Ga3AlPN3 [Pm], -0.8% uniaxial strain along [100]
functional: PBEsol
volume: 13 Å³/atom

Sn6Mn6Mg [P6/mmm]
functional: r2SCAN
n(Mn 3d) per atom summed over filled states: 5.7
centre of gravity of the occupied Mn 3d states with respect to the Fermi energy: -2.88 eV
n(Sn 5s) per atom summed over filled states: 1.6
centre of gravity of the occupied Sn 5s states with respect to the Fermi energy: -7.73 eV
n(Sn 5p) per atom summed over filled states: 3.1
centre of gravity of the occupied Sn 5p states with respect to the Fermi energy: -3.35 eV

scheelite-type scandium orthovanadate [I41/a]
functional: r2SCAN
net magnetization: 0.0 μ_B/atom

Ti2SrBa2O7 [Fmm2], temperature: 300
functional: Boltzmann equation in r2SCAN
κ_l,avg at T = 300 K (r²SCAN): 3.98 W/m-K
lowest directional κ_L at 300 K (r2SCAN, phonon BTE): 2.26 W/m-K
anisotropy factor κ_lat(max)/κ_lat(min) at T = 300 K from the BTE with the r2SCAN meta-GGA: 2.19
mean ratio of phonon line width to phonon frequency at 300 K (DFT-BTE, r2SCAN): 3.74 %
fraction of the phonon thermal conductivity carried by interband tunneling at 300 K (r2SCAN BTE): 14.16 %

ZrPt3TeSe7 [P3m1], at 0.5 GPa
functional: GFN1-xTB (tight binding)
remark: doubtful: it relaxed to a cell whose proportions differ from the given one's by over 8%
density of states N(E) averaged over approximately E_F ± 0.4 eV: 0.692 states/eV per atom

PtZrCa [P4/nmm]
functional: r2SCAN
real part of the dielectric function at 633 nm: 1.7
Im(ε) at 633 nm: 17

Ga2PdY8 [C2/m]
functional: r2SCAN
remark: metallic, and in good metals electrons carry most of the heat
bulk/shear modulus ratio: 2.33
longitudinal elastic wave velocity (v_l): 4.02 km/s
S-wave velocity V_S: 2.10 km/s
mean sound velocity v_m: 2.35 km/s
Debye temperature: 233 K
minimum phonon thermal conductivity: 0.51 W/m-K

Pd5NbMg4 [P4/mmm], (110) surface plane, 8.3 Å film
functional: PBEsol
density of states N(E) averaged over approximately E_F ± 0.2 eV: 0.555 states/eV per atom

CaBa2F6 [Immm], interstitial Ba
functional: r2SCAN with HSE06 band edges
remark: further charges may be stable
unpaired electron number in the q = +2 state: 0.00
unpaired electron number in the q = +1 state: 1
unpaired electron number in the q = 0 state: 2

inverse Heusler CoFe2Ti
functional: r2SCAN + SOC
orbital magnetic moment of titanium with spins along the a axis: -0.015 μB
orbital magnetic moment of cobalt with spins along the a axis: 0.056 μB

In3CuSb2Te2 [P-4m2], -3% uniaxial strain along [100]
functional: PET-OMAD-S (machine-learned potential)
volume: 32 Å³/atom

HAsO2 (metaarsenious acid) [Pna21]
functional: r2SCAN+rVV10
volume: 12 Å³/atom

YRh2Au [P4/mmm]
functional: r2SCAN
imaginary part of the interband dielectric function at 0.5 eV: 33
imaginary part of the interband dielectric function at 0.75 eV: 29
imaginary part of the interband dielectric function at 1 eV: 31
imaginary part of the interband dielectric function at 1.25 eV: 28
imaginary part of the interband dielectric function at 1.5 eV: 21
imaginary part of the interband dielectric function at 2 eV: 17

CrB-type zirconium monosilicide, Pb on the Si site, 1 in 12
functional: r2SCAN
density of states N(E) averaged over approximately E_F ± 0.4 eV: 0.343 states/eV per atom

SrVO6P [P21/c]
functional: r2SCAN
most intense Raman peak: 845 cm⁻¹
percent of the area under the Raman spectrum due to the strongest band: 18
scattering efficiency of the strongest Raman line: 260 ×10⁻⁹ per cm per sr
total Raman scattering efficiency S: 1400 ×10⁻⁹ per cm per sr
Tr(ε_∞)/3: 3.46

BaRh2GaGe [I4mm]
functional: r2SCAN
average imaginary part of the interband relative permittivity (800–2500 nm): 18